DFT results

| formula | symmetry | functional | lowest ω<sub>opt</sub>(Γ) (< 0 if imaginary) [cm-1] |
|---|---|---|---|
| MoRu<sub>3</sub>Al<sub>2</sub> | #123 | PBEsol | 121.2 |